{"formula": "KTi4AsO2Te2", "sg": "No. 123", "xc": "r2SCAN meta-GGA", "magnetic moment [μB/formula unit]": 0.00}
{"formula": "Sr3TaF11", "sg": "No. 69", "xc": "r²SCAN+rVV10", "total magnetic moment [μB per formula unit]": 0.00}